Formula, Space group, Theory, Color coordinate L*, CIE a*, b* coordinate in CIELAB colour space, C*ab
orthorhombic Co₃TaSc₂, Cmmm, r²SCAN, 75, -1, -4, 4
tetragonal Ga₇NiLa₂, I4₁md, r²SCAN, 81, 0.00, 1, 1
cubic RuCoMgGe, F4̄3m, r²SCAN, 78, 1, 4, 4
tetragonal U₃BiN₄, P4/mmm, r²SCAN, 71, 0.00, 1, 1
hexagonal Zn₃Mg₂La, P6/mmm, r²SCAN, 87, -4, 9, 10
orthorhombic NiLa₂N, Cmcm, r²SCAN, 74, -1, 4, 4
hexagonal Pd₄SrBaGe₂, P6̄m2, r²SCAN, 75, 0.00, 10, 10
tetragonal Ga₄Mn₂Ti, I4/mmm, r²SCAN, 76, -1, 2, 2
orthorhombic GaZn₂AuLa, Imm2, r²SCAN, 80, -1, 7, 7
hexagonal GaMg₂, P6̄2c, r²SCAN, 90, 0.00, -2, 2
monoclinic Sn₅Ga₂In₅, C2/m, r²SCAN, 95, 0.00, 0.00, 0.00
orthorhombic Mo₁₄VZr, Cmmm, r²SCAN, 82, 0.00, 2, 2
Ba2SrPd4Bi3, P-4m2, r²SCAN+rVV10, 69, 5, -4, 7
monoclinic Zn₂Au₂Cu₃, C2/m, r²SCAN, 88, 0.00, 18, 18
hexagonal Ni₃Fe₄, P6/mmm, r²SCAN, 82, 2, -3, 4
Sc2PdAl, Fm-3m, r²SCAN, 67, 1, -3, 3
monoclinic Ni₂Mg₃Y₄, P2/m, r²SCAN, 78, 2, 4, 4
TiNbSi, Pnma, r²SCAN, 78, 0.00, 3, 3
Au5Zn3, Immm, r²SCAN, 88, 1, 10, 10
tetragonal Ga₅Yb, I4/mmm, r²SCAN, 82, -1, -1, 1
cubic LuRa₂PoO₆, Fm3̄m, r²SCAN, 43, 6, 16, 17
TaAs, I41md, r²SCAN, 74, 0.00, 2, 2
hexagonal Sn₃ZnZr₅, P6₃/mcm, r²SCAN, 75, 0.00, 3, 3
tetragonal ZrGeTe, P4/nmm, r²SCAN, 70, -3, -4, 4